First-principles data

LaO₃Yb perovskite, temp. 300 K
functional: r2SCAN
phonon frequency at which cumulative κ_lat reaches 50% of the total: 45 cm-1
phonon frequency at which cumulative κ_lat reaches 90% of the total: 163 cm-1

BiCoIrO6 [P42nm], at 300 K
functional: r2SCAN+U
phonon frequency at which cumulative κ_lat reaches 50% of the total: 60 cm-1
phonon frequency at which cumulative κ_lat reaches 90% of the total: 130 cm-1

stannite CuGaS₄Zn₂, temp. 300 K
functional: r2SCAN
phonon frequency at which cumulative κ_lat reaches 50% of the total: 43 cm-1
phonon frequency at which cumulative κ_lat reaches 90% of the total: 78 cm-1

B6O [R-3m], at 600 K
functional: r2SCAN
phonon frequency at which cumulative κ_lat reaches 50% of the total: 185 cm-1
phonon frequency at which cumulative κ_lat reaches 90% of the total: 454 cm-1

BaSb [P6̄2m, no. 189], temp. 300 K
functional: r2SCAN+rVV10
phonon frequency at which cumulative κ_lat reaches 50% of the total: 36 cm-1
phonon frequency at which cumulative κ_lat reaches 90% of the total: 76 cm-1

SrCaSn [Pnma], at 300 K
functional: r2SCAN
phonon frequency at which cumulative κ_lat reaches 50% of the total: 44 cm-1
phonon frequency at which cumulative κ_lat reaches 90% of the total: 79 cm-1

CuAu-ordered AsGa₂P, temp. 600 K
functional: r2SCAN
phonon frequency at which cumulative κ_lat reaches 50% of the total: 55 cm-1
phonon frequency at which cumulative κ_lat reaches 90% of the total: 117 cm-1

InS [R3m, no. 160], temp. 300 K
functional: r2SCAN+rVV10
phonon frequency at which cumulative κ_lat reaches 50% of the total: 50 cm-1
phonon frequency at which cumulative κ_lat reaches 90% of the total: 91 cm-1